{"formula": "monoclinic Cs2YSbTe4", "sg": "P2/m, monoclinic", "xc": "PBEsol", "hole conductivity effective mass (directional harmonic mean) [m0]": 0.332, "shear modulus (VRH average) [GPa]": 16.22, "Hill-averaged Young's modulus [GPa]": 41.01, "Hill-averaged Poisson ratio": 0.264, "vL (polycrystal) [km/s]": 3.068}
{"formula": "AgBC4N4", "sg": "P-43m", "xc": "HSE06", "remark": "doubtful", "hole conductivity effective mass (directional harmonic mean) [m0]": 5.069}
{"formula": "monoclinic BiSbV2O8", "sg": "P2, monoclinic", "xc": "HSE06", "remark": "doubtful", "hole conductivity effective mass (directional harmonic mean) [m0]": 1.512}
{"formula": "monoclinic MgZnSeTe", "sg": "Cc, monoclinic", "xc": "BEEF-vdW", "hole conductivity effective mass (directional harmonic mean) [m0]": 0.371, "ΔE_mix vs. I-42d Zn2SeTe and I-42d Mg2SeTe [meV/atom]": 9.970}
{"formula": "orthorhombic PbCd4Se5", "sg": "Imm2, orthorhombic", "case": "-3% axial strain in the [001] direction", "xc": "PBEsol", "remark": "doubtful", "hole conductivity effective mass (directional harmonic mean) [m0]": 3.194}
{"formula": "Lu3NbO7", "sg": "Pnma", "xc": "r²SCAN", "hole conductivity effective mass (directional harmonic mean) [m0]": 1.855, "shear modulus (VRH average) [GPa]": 83.39, "Hill-averaged Young's modulus [GPa]": 210.8, "Hill-averaged Poisson ratio": 0.264, "vL (polycrystal) [km/s]": 5.471}
{"formula": "SnBi4S7", "sg": "Cm", "case": "-3% uniaxial strain along [100]", "xc": "PBEsol", "remark": "doubtful: the gap is so narrow that the bands may be inverted", "hole conductivity effective mass (directional harmonic mean) [m0]": 0.297}
{"formula": "MgSiO3 post-perovskite", "sg": "Cmcm, orthorhombic", "case": "+1.2% axial strain in the [100] direction", "xc": "HSE06", "remark": "doubtful", "hole conductivity effective mass (directional harmonic mean) [m0]": 1.158}
{"formula": "rhombohedral In2PbZrO6", "sg": "R3, rhombohedral", "xc": "r²SCAN", "hole conductivity effective mass (directional harmonic mean) [m0]": 2.489, "median ħω of optical transitions [eV]": 7.037}
{"formula": "cubic Mg6GeO8", "sg": "Fm-3m, cubic", "xc": "WC", "hole conductivity effective mass (directional harmonic mean) [m0]": 2.466}
{"formula": "Ba6SbP5", "sg": "P31m", "xc": "GAM", "hole conductivity effective mass (directional harmonic mean) [m0]": 0.709}
{"formula": "rhombohedral Sb4SSe3Te2", "sg": "R3m, rhombohedral", "case": "(0001)-plane biaxial strain: -2%", "xc": "r²SCAN+rVV10", "hole conductivity effective mass (directional harmonic mean) [m0]": 3.021}
{"formula": "InBiTe2", "sg": "R3m", "xc": "r²SCAN", "hole conductivity effective mass (directional harmonic mean) [m0]": 0.249}
{"formula": "orthorhombic GeSSe", "sg": "I2_12_12_1, orthorhombic", "xc": "LDA", "remark": "doubtful", "hole conductivity effective mass (directional harmonic mean) [m0]": 1.221}
{"formula": "YCdAsO", "sg": "P4/nmm", "xc": "PBEsol", "remark": "doubtful", "hole conductivity effective mass (directional harmonic mean) [m0]": 0.263}
{"formula": "orthorhombic Ag2InSbSe4", "sg": "Aem2, orthorhombic", "xc": "r²SCAN", "remark": "doubtful", "hole conductivity effective mass (directional harmonic mean) [m0]": 1.050}